DFT results

According to DFT-r2SCAN, BiZnCa₂N [P4/mmm] has a maximum ρλ over the transport axes of 111 ×10⁻¹⁶ Ω m².
According to r2SCAN+rVV10, La₃SbAsO [P2₁/m] has a maximum ρλ over the transport axes of 69.4 ×10⁻¹⁶ Ω m² and a current spin polarization of -2 %.
According to DFT-r2SCAN, In₂Ni₂Mg [Pmmn] has a maximum ρλ over the transport axes of 13.3 ×10⁻¹⁶ Ω m².
According to DFT-r2SCAN, CuIn4 [I4/mmm] has a maximum ρλ over the transport axes of 14.6 ×10⁻¹⁶ Ω m².